DFT results

| crystal | space group | theory | V/N [Å3/atom] |
|---|---|---|---|
| Ca2Ge2TeSe3 | Pm | r²SCAN | 26.3 |
| CdAg2SiSe2Te2 | No. 42 | r²SCAN | 28.6 |
| Sn2NiZr6 | No. 189 | r²SCAN | 21.5 |
| IrRuFeGe | No. 216 | r²SCAN | 13.5 |
| AgYSrSeTe2 | No. 63 | PBEsol | 27.6 |
| IrTiF5 | No. 123 | r2SCAN+U | 16.1 |
| Zr4NbGa3 | I4/mcm | r²SCAN | 19.3 |
| ordered In0.8Al0.2Sb | No. 160 | BLYP+D3 | 35.8 |